First-principles data

Zn5SeS4 (space group I-4m2) by HSE06 → unit cell volume (20 atoms) 411.8 Å³
Rb3WI2F6 (space group C2/m) by r²SCAN+U → volume of the unit cell (Z = 2) 785.5 Å³
tetragonal Si1 Ti1 Zr1 (space group No. 139) by HISS → unit cell volume 208.0 Å³, number of atoms in the cell 12
trigonal Al2 As1 Bi3 Ga2 (space group No. 156) by PET-OMat-S (machine-learned potential) → unit cell volume (Z = 1) 249.6 Å³
tetragonal Cd2 Cs2 P1 Sb1 (space group No. 99) by PBEsol → cell volume (6 atoms) 191.1 Å³
wurtzite SiGe by r²SCAN → volume of the conventional unit cell 85.79 Å³, number of formula units Z 2
triclinic Cu1 Lu1 O6 Sc2 (space group No. 2) by HSE06 → unit cell volume 113.6 Å³, number of formula units Z 1
hexagonal Mg5 S2 Se3 (space group No. 194) by r²SCAN+rVV10 → unit cell volume 384.4 Å³, number of formula units Z 2, volume per atom 19.22 Å³
monoclinic In3 N3 Nb2 Ti4 (space group No. 15) by r²SCAN → volume of the unit cell (Z = 4) 704.6 Å³
monoclinic Fe1 V10 (space group No. 12) by r²SCAN+rVV10 → conventional cell volume 280.7 Å³, number of atoms in the cell 22, volume per atom 12.76 Å³
monoclinic Au2 In2 S3 Se1 (space group No. 5) by PET-MAD-S 1.6 (machine-learned potential) → conventional cell volume (16 atoms) 402.2 Å³
orthorhombic Ge1 Te4 Zr1 (space group No. 36) by PBE → cell volume V 772.6 Å³, number of atoms in the cell 24
hexagonal Hf1 N6 Ta3 Zr2 (space group No. 189) by PBE → unit cell volume (Z = 1) 135.6 Å³
triclinic B4 Cu1 Ir4 Pd2 Zn1 (space group No. 1) by PET-MAD-S 1.6 (machine-learned potential) → conventional cell volume (12 atoms) 146.0 Å³
tetragonal Ag1 Cu1 In4 (space group No. 97) by PET-OMAD-S (machine-learned potential) → unit cell volume 246.0 Å³, number of atoms in the cell 12
InB2Sb3 (space group P3m1) by PBEsol → volume of the unit cell (12 atoms) 266.3 Å³, volume per atom 22.19 Å³